DFT results

Q: What does r2SCAN+D3(BJ) give for monoclinic AlGa$_2$B$_2$P$_5$ (Cm)?
A: The conventional cell volume (20 atoms) is 326.9 Å³.